DFT results

Formula & Space group & System & Theory & Remark & Result \\
\hline
MgCdZn2Se4 & I-42m & Br substituting for Se, 1 in 16 & DFT (LDA) & doubtful: it includes the strain energy of another functional's geometry & substitution energy E$_{sub}$ 0.83 eV \\
tetragonal ScCoIn$_5$ & P4/mmm & - & DFT-r2SCAN & - & average volume per atom 20.9 Å³/atom \\
trigonal GeSb$_4$Te$_6$S & P$\bar{3}$m1 & - & r2SCAN+rVV10 & - & pressure derivative of the band gap -141 meV/GPa; calculated band-gap deformation potential dE_g/d ln V 4.36 eV; calculated a$_V$ (lowest direct gap) 1.87 eV; bulk modulus (K) 30.8 GPa \\
UWN4 & P4/mmm & +0.5% biaxial strain in the (001) plane & SevenNet-l3i5 (machine-learned potential) & without LO-TO splitting & highest optical phonon frequency at Γ 644 cm⁻¹ \\
rhombohedral LaTa$_2$Ni$_9$ & R$\bar{3}$m & - & DFT-r2SCAN & - & d$_{NN}$(Ni–Ni) 2.32 Å; nearest-neighbour bond length d(Ta–Ni) 2.74 Å; nearest-neighbour bond length d(La–Ni) 2.78 Å \\
CuGa2O(SeO3)3 & Pmna & - & DFT-r2SCAN & has imaginary modes & wavenumber of the most imaginary phonon mode -41 cm⁻¹; maximum phonon frequency 885 cm⁻¹; highest LO phonon frequency at Γ 883 cm⁻¹ \\
Mg4ZnSn & R-3m & - & DFT-r2SCAN & - & Zn 3d electron count per atom (filled states) 10; band center ε_3d − E$_F$ of occupied Zn states -7.34 eV; Sn 5s electron count per atom (filled states) 1.8; band center ε_5s − E$_F$ of occupied Sn states -7.48 eV; Sn 5p electron count per atom (filled states) 4.5; band center ε_5p − E$_F$ of occupied Sn states -2.18 eV \\
hexagonal Sc$_4$CuC$_2$Sb & P$\bar{6}$m2 & - & DFT-r2SCAN & - & ρ × λ (worst axis) 166 ×10⁻¹⁶ Ω m²; spin polarization of the current -6 % \\
ZnCl2 & I-42d & electrons & HSE06+SOC & - & S at carrier concentration 1e+18 cm⁻³ and T = 600 K -474 μV/K; S at carrier concentration 1e+19 cm⁻³ and T = 600 K -279 μV/K; S at carrier concentration 1e+20 cm⁻³ and T = 600 K -111 μV/K \\
cubic Li$_2$AuSi & F$\bar{4}$3m & in the Li$_2$AuGe lattice & DFT-HSE06 & - & calculated VBM–CBM gap 0.00 eV \\
Hf4Se7Te & P3m1 & neutral Se vacancy (site 7 of 7), 36-atom cell & r2SCAN+D3(BJ) & - & average outward displacement of the defect's nearest neighbors 0.341 Å; max. displacement of host atoms 0.364 Å \\
orthorhombic antimony triselenide & Pnma & erbium dopant on an antimony site (Er$_\text{Sb}$), growth environment most conducive to this defect, lattice site 4c (0.03, 0.25, 0.24) & r2SCAN+rVV10 with HSE06 band edges & The perfect crystal gains by a distortion that a defect or a carrier set off in another calculation, so it is probably unstable at 0 K, and these numbers are for the undistorted form & E$_f$(q = +2, E$_F$ = E$_{VBM}$) 1.40 eV; E$_f$(q = +1, E$_F$ = E$_{VBM}$) 0.96 eV; E$_f$(q = 0, E$_F$ = E$_{VBM}$) 1.06 eV; E$_f$(q = -1, E$_F$ = E$_{VBM}$) 2.27 eV; E$_f$(q = -2, E$_F$ = E$_{VBM}$) 3.05 eV \\
triclinic C$_{14}$H$_{13}$BrClN$_3$O$_3$ & P$\bar{1}$ & - & DFT-HSE06 & - & calculated lowest direct bandgap 3.04 eV; calculated E$_g$^SOC 3.04 eV \\
Sr2Mn2BiSbH2 & P4mm & - & DFT-HSE06 & - & calculated lowest direct bandgap 1.33 eV; calculated density 5.67 g/cm3; E$_{compound}$ − E$_{competing}$ phases -78 meV per atom \\
rhombohedral CdBe$_4$S$_4$Se & R3m & - & PET-MAD-S 1.6 (machine-learned potential) & - & Hill-averaged shear modulus G$_H$ 42.79 GPa; VRH-averaged elastic modulus E 108.8 GPa; elastic tensor component C$_{11}$ 131.5 GPa; elastic tensor component C$_{12}$ 46.58 GPa; elastic tensor component C$_{13}$ 44.00 GPa; elastic tensor component C$_{33}$ 190.2 GPa \\
rhombohedral Sc$_2$CaSnO$_6$ & R3 & - & MACE-MPA-0 (machine-learned potential) & - & frequency of the lowest Γ-point optical mode (negative values denote imaginary frequencies) 164.4 cm⁻¹ \\
FeGa2Se4 & I-4 & - & r2SCAN shifted to the HSE06 gap & - & refractive index extrapolated to infinite wavelength 2.41; ε$_{inf}$ 5.82; index of refraction n for 589 nm light 2.54; long-wavelength birefringence 0.023; birefringence value (Δn) at λ = 589 nm 0.022; direct-transition absorption onset at α = 1 × 10⁴ cm⁻¹ 2.68 eV \\
hexagonal Ca$_5$Sb$_3$ & P6$_3$/mcm & - & r2SCAN+rVV10 & - & elastic tensor component C$_{11}$ 102 GPa; elastic tensor component C$_{12}$ 25.8 GPa; elastic tensor component C$_{13}$ 18.2 GPa; elastic tensor component C$_{33}$ 55.6 GPa; elastic tensor component C$_{44}$ 23.2 GPa \\
tantalum iron ruthenium arsenide Ta2FeRuAs2 & Pm & - & DFT-r2SCAN & - & energy above hull (E$_{hull}$) 46 meV per atom; cohesive energy per atom 5.86 eV atom⁻¹; calculated density 11.37 g/cm3; SOC-corrected formation energy -0.424 eV atom⁻¹ \\
Ir2B3 & P63/mmc & on the lattice of Co2B3 & DFT-HSE06 & - & DOS near E$_F$ (about ±0.2 eV) 0.196 states/eV per atom \\
vertical Mo$_{0.25}$W$_{0.75}$Se$_2$/WSTe heterostructure of monolayers & - & - & r2SCAN+rVV10 & - & adhesion energy 18.3 meV/Å^2; d$_{interlayer}$ 3.74 Å; dipole-induced potential step at the interface 0.111 eV \\
monoclinic Ca$_2$LaTaO$_6$ & Pc & - & DFT-r2SCAN & signs depend on the cell's orientation & linear EO (Pockels) coefficient r$_{23}$ -2.79 pm/V; linear EO (Pockels) coefficient r$_{42}$ -2.66 pm/V; linear EO (Pockels) coefficient r$_{51}$ 2.64 pm/V; linear EO (Pockels) coefficient r$_{13}$ 2.37 pm/V; linear EO (Pockels) coefficient r$_{11}$ -1.91 pm/V; linear EO (Pockels) coefficient r$_{31}$ 1.81 pm/V \\
BaSrCrTaO6 & F-43m & - & WC & not the ground state & magnetic moment 0.30 Bohr magnetons per atom \\
tetragonal La$_3$Si$_6$N$_{11}$ & P4bm & - & DFT-r2SCAN & - & axial strain ε$_a$ (%) at a volume strain of 1% 0.29; percentage change in lattice constant c for a volume change of 1% 0.42 \\